r2SCAN+SOC predicts that CuZnCl3 (space group C2/m) has an energy separation of the spin-split valence bands of 0.00 meV, a VB spin-splitting coefficient α of 0.00 eV Å, a conduction-band spin splitting of 0.00 meV and a spin-splitting parameter α of the conduction band of 0.00 eV Å.
r2SCAN+SOC predicts that La2Ti2O5Se2 (space group C2/m) (remark: The undoped crystal's own electrons and holes change the coefficient by 10 μV/K or more up to 10¹⁸ per cm³ at 900 K, and the second set's often at heavier doping and lower temperature too. Those values hang on the gap, and on giving electrons and holes the same relaxation time. r2SCAN usually makes a gap too narrow. HSE06 gives these bands a gap of 1.50 eV) has an intrinsic S(600 K) along the σ_max axis of 219 μV K⁻¹, an intrinsic S(900 K) along the σ_max axis of 146 μV K⁻¹, a zero-doping Seebeck coefficient at 600 K in the second most conductive principal direction of 208 μV K⁻¹, a zero-doping Seebeck coefficient at 900 K in the second most conductive principal direction of 143 μV K⁻¹ and a thermoelectric power of the undoped crystal along its least conducting principal axis at 600 K of -517 μV K⁻¹.
r2SCAN+rVV10 shifted to the HSE06 gap gives BaLaAsO (space group Pmc21) a refractive index na at 589 nm of 3.12, an index of refraction for b-polarized light (589 nm) of 2.95 and a nc(589 nm) of 3.59.
r²SCAN predicts that Ho3Mn3Ga2Si (space group P-62m) has a gallium 4p occupation number per atom of 2.7, a band center ε_4p − EF of occupied Ga states of -1.75 eV, a silicon 3p occupation number per atom of 3.5 and a band center ε_3p − EF of occupied Si states of -3.04 eV.
r²SCAN predicts that an O-on-N antisite defect (ON) in amorphous Al–N–O (42.9 at.% Al, 14.3 at.% N and 42.9 at.% O) (site-averaged, EF − E_VBM = 0, reservoirs: O2 molecules and N2 molecules) (remark: the same calculation in HSE06 failed its lab check in oxides; a learned potential made the glass) has a ΔHf of the defect, charge state +1 of -4.94 eV, a ΔHf of the defect, charge state 0 of -1.28 eV and a ΔHf of the defect, charge state -1 of 2.06 eV.
r2SCAN+rVV10 gives Rb2LaUTe4 (space group P2/m) a NV (300 K) of 1.3e+20 cm^-3, a valence-band separation Ev1 − Ev2 within the VBM spin channel of 0.04 eV and an energy distance to the opposite-spin VBM of 1.50 eV.
r²SCAN predicts that Nb2Ru3Sn2 (space group R3m) has a distance between the nearest niobium and ruthenium atoms of 2.66 Å and a distance between the nearest ruthenium and tin atoms of 2.66 Å.
r2SCAN+SOC predicts that holes in SrAl2H2 (space group P-3m1) (remark: The undoped crystal's own electrons and holes change the coefficient by 10 μV/K or more up to 10²⁰ per cm³ at 300 K, up to 10²⁰ at 600 K and up to 10²⁰ at 900 K, and the second set's often at heavier doping and lower temperature too. Those values, of which some even have their sign reversed, hang on the overlap, and on giving electrons and holes the same relaxation time. r2SCAN can close a real gap. HSE06 gives these bands no gap) has a highest power factor normalised by the relaxation time at 300 K of 2.1 ×10¹⁰ W/(m K² s), a highest power factor normalised by the relaxation time at 600 K of 8.0 ×10¹⁰ W/(m K² s) and a highest power factor normalised by the relaxation time at 900 K of 16 ×10¹⁰ W/(m K² s).
r2SCAN, from the Fermi surface gives PtAuInBi (space group P-6m2) an average plasma frequency of 5.31 eV.
HSE gives TaNb6Au (space group Pm-3) a ΔHf of -0.08 eV per atom.
r2SCAN+rVV10 with HSE06 band edges gives an O self-interstitial (O_i) in V2O3(SeO3)2 (space group P21/c) (growth conditions giving the lowest defect formation energy) a defect formation energy ΔHD,q (q = +4, EF = EV) of -0.31 eV, a defect formation energy ΔHD,q (q = +3, EF = EV) of -0.29 eV, a defect formation energy ΔHD,q (q = +1, EF = EV) of 1.25 eV and a defect formation energy ΔHD,q (q = 0, EF = EV) of 1.88 eV.
r²SCAN gives MgFe2Pd8 (space group C2/m) a worst-axis ρ0λ of 19.5 ×10⁻¹⁶ Ω m² and a spin polarization of the current of 57 %.